r²SCANh predicts that Zn6Cu12PbGe5S24 in P1 has a cell volume V of 907.7 Å³ and a number of atoms in the cell of 48.
r2SCAN gives NbNi5Zn2Sb2 in I4/mmm a cell volume V (20 atoms) of 296.4 Å³ and a volume per atom of 14.82 Å³.